With r2SCAN meta-GGA, we obtain for VBaO₃Cl (No. 62) (at a temperature of 600 K) a κ_lat of 1.4 W/m·K, an isotopically pure κph of 1.4 W/m·K, a κL at 100 nm grain size of 1.3 W/m·K, a lattice thermal diffusivity of 0.63 mm²/s, a CV/V of 2.26 MJ/(m³ K) and a heat-capacity-weighted phonon–phonon linewidth in per cent of frequency of 6.2. Calculations on Zn₄CdS₅ (No. 156) (at a temperature of 300 K) with r2SCAN meta-GGA yield a κL along a of 13 W/m·K, a κL,b of 13 W/m·K and a phonon thermal conductivity parallel to c of 7.2 W/m·K. Calculations on tokyoite (Ba₂MnV₂O₉H) (at a temperature of 300 K) with r²SCAN+U yield a κ_lat of 1.4 W/m·K, an isotopically pure κph of 1.4 W/m·K, a κL at 100 nm grain size of 1.2 W/m·K, a lattice thermal diffusivity of 0.64 mm²/s, a CV/V of 2.19 MJ/(m³ K) and a heat-capacity-weighted phonon–phonon linewidth in per cent of frequency of 3.4. With r²SCAN+U, we obtain for Fe₂Cu₃CaSb₂O₁₂ (No. 201) (at a temperature of 300 K) a κ_lat of 8.2 W/m·K, an isotopically pure κph of 8.2 W/m·K, a κL at 100 nm grain size of 5.1 W/m·K, a lattice thermal diffusivity of 2.7 mm²/s, a CV/V of 3.01 MJ/(m³ K) and a heat-capacity-weighted phonon–phonon linewidth in per cent of frequency of 1.7. Calculations on TaCa₂Na₃O₆ (No. 70) (at a temperature of 600 K) with r2SCAN meta-GGA yield a κL along a of 2.3 W/m·K, a κL,b of 2.3 W/m·K and a phonon thermal conductivity parallel to c of 2.2 W/m·K. Calculations on EuAl₃B₄O₁₂ (No. 5) (at a temperature of 600 K) with r2SCAN meta-GGA yield a κ_lat of 3.2 W/m·K, an isotopically pure κph of 3.2 W/m·K, a κL at 100 nm grain size of 3.0 W/m·K, a lattice thermal diffusivity of 0.84 mm²/s, a CV/V of 3.78 MJ/(m³ K) and a heat-capacity-weighted phonon–phonon linewidth in per cent of frequency of 3.0. With r²SCAN+U, we obtain for AuFeO₄ (No. 109) (at a temperature of 300 K) a κ_lat of 16 W/m·K, an isotopically pure κph of 16 W/m·K, a κL at 100 nm grain size of 9.3 W/m·K, a lattice thermal diffusivity of 5.5 mm²/s, a CV/V of 2.86 MJ/(m³ K) and a heat-capacity-weighted phonon–phonon linewidth in per cent of frequency of 0.98. With r2SCAN meta-GGA, we obtain for InAg₂YO₄ (No. 164) (at a temperature of 300 K) a κL along a of 11 W/m·K, a κL,b of 11 W/m·K and a phonon thermal conductivity parallel to c of 17 W/m·K. With r2SCAN meta-GGA, we obtain for AlScCaSiO₆ (No. 5) (at a temperature of 300 K) a κ_lat of 6.0 W/m·K, an isotopically pure κph of 6.0 W/m·K, a κL at 100 nm grain size of 4.4 W/m·K, a lattice thermal diffusivity of 2.5 mm²/s, a CV/V of 2.43 MJ/(m³ K) and a heat-capacity-weighted phonon–phonon linewidth in per cent of frequency of 1.5. Calculations on Al2CO (I-42d) (at 600 K) with r2SCAN meta-GGA yield a κL along a of 17 W/m·K, a κL,b of 17 W/m·K and a phonon thermal conductivity parallel to c of 20 W/m·K. Calculations on HfNiCl₆ (No. 163) (at a temperature of 600 K) with r²SCAN+U+rVV10 yield a κ_lat of 1.1 W/m·K, an isotopically pure κph of 1.1 W/m·K, a κL at 100 nm grain size of 0.96 W/m·K, a lattice thermal diffusivity of 0.65 mm²/s, a CV/V of 1.69 MJ/(m³ K) and a heat-capacity-weighted phonon–phonon linewidth in per cent of frequency of 5.7. Calculations on Ag2Ga2SeS3 (C2) (at 300 K) with r2SCAN meta-GGA yield a κ_lat of 0.79 W/m·K, an isotopically pure κph of 0.79 W/m·K, a κL at 100 nm grain size of 0.65 W/m·K, a lattice thermal diffusivity of 0.46 mm²/s, a CV/V of 1.71 MJ/(m³ K) and a heat-capacity-weighted phonon–phonon linewidth in per cent of frequency of 4.0. Calculations on ScSr₂F₇ (No. 14) (at a temperature of 300 K) with r2SCAN meta-GGA yield a κ_lat of 1.7 W/m·K, an isotopically pure κph of 1.7 W/m·K, a κL at 100 nm grain size of 1.5 W/m·K, a lattice thermal diffusivity of 0.66 mm²/s, a CV/V of 2.65 MJ/(m³ K) and a heat-capacity-weighted phonon–phonon linewidth in per cent of frequency of 4.5. Calculations on Sr₆P₃N (No. 148) (at a temperature of 300 K) with r²SCAN+rVV10 yield a κ_lat of 2.4 W/m·K, an isotopically pure κph of 2.5 W/m·K, a κL at 100 nm grain size of 1.6 W/m·K, a lattice thermal diffusivity of 2.0 mm²/s, a CV/V of 1.25 MJ/(m³ K) and a heat-capacity-weighted phonon–phonon linewidth in per cent of frequency of 2.3. Calculations on CrNdOS₂ (No. 12) (at a temperature of 300 K) with r2SCAN meta-GGA yield a κL along a of 7.1 W/m·K, a κL,b of 12 W/m·K and a phonon thermal conductivity parallel to c of 6.1 W/m·K. With r²SCAN+rVV10, we obtain for CuAu-type GaInAs₂ (at a temperature of 300 K) a κL along a of 22 W/m·K, a κL,b of 22 W/m·K and a phonon thermal conductivity parallel to c of 19 W/m·K. When In0.5Ga0.5As (alloy, F-43m) is measured, the thermal conductivity is 0.05 W/(cm K) (polycrystal, lattice part, minimum of the alloy series). Calculations on RuInCa₂O₆ (No. 14) (at a temperature of 300 K) with r2SCAN meta-GGA yield a κ_lat of 4.9 W/m·K, an isotopically pure κph of 5.0 W/m·K, a κL at 100 nm grain size of 3.5 W/m·K, a lattice thermal diffusivity of 1.8 mm²/s, a CV/V of 2.71 MJ/(m³ K) and a heat-capacity-weighted phonon–phonon linewidth in per cent of frequency of 2.3. With r²SCAN+U, we obtain for InGeWO₆ (No. 102) (at a temperature of 300 K) a κL along a of 15 W/m·K, a κL,b of 15 W/m·K and a phonon thermal conductivity parallel to c of 15 W/m·K. With r2SCAN meta-GGA, we obtain for ScAlN2 (Pmc21) (at 300 K) a κL along a of 65 W/m·K, a κL,b of 41 W/m·K and a phonon thermal conductivity parallel to c of 59 W/m·K. With r2SCAN meta-GGA, we obtain for AlInTeO₆ (No. 163) (at a temperature of 600 K) a κ_lat of 7.1 W/m·K, an isotopically pure κph of 7.2 W/m·K, a κL at 100 nm grain size of 5.1 W/m·K, a lattice thermal diffusivity of 2.1 mm²/s, a CV/V of 3.38 MJ/(m³ K) and a heat-capacity-weighted phonon–phonon linewidth in per cent of frequency of 1.8. Calculations on CaZn2F6 (P-31m) (at 300 K) with r2SCAN meta-GGA yield a κL along a of 5.7 W/m·K, a κL,b of 5.7 W/m·K and a phonon thermal conductivity parallel to c of 4.2 W/m·K. Calculations on YbPrS₃ (No. 63) (at a temperature of 600 K) with r2SCAN meta-GGA (remark: metallic, and in good metals electrons carry most of the heat; the lattice part leaves out scattering by electrons, so may be too high) yield a κ_lat of 1.4 W/m·K, an isotopically pure κph of 1.4 W/m·K, a κL at 100 nm grain size of 1.1 W/m·K, a lattice thermal diffusivity of 0.81 mm²/s, a CV/V of 1.73 MJ/(m³ K) and a heat-capacity-weighted phonon–phonon linewidth in per cent of frequency of 3.9. With r2SCAN meta-GGA, we obtain for RuMgLaSrO₆ (No. 7) (at a temperature of 300 K) a κ_lat of 3.5 W/m·K, an isotopically pure κph of 3.5 W/m·K, a κL at 100 nm grain size of 2.3 W/m·K, a lattice thermal diffusivity of 1.3 mm²/s, a CV/V of 2.68 MJ/(m³ K) and a heat-capacity-weighted phonon–phonon linewidth in per cent of frequency of 2.6. Calculations on In₂ZnO₄ (No. 62) (at a temperature of 300 K) with r2SCAN meta-GGA yield a κL along a of 5.5 W/m·K, a κL,b of 9.3 W/m·K and a phonon thermal conductivity parallel to c of 3.5 W/m·K.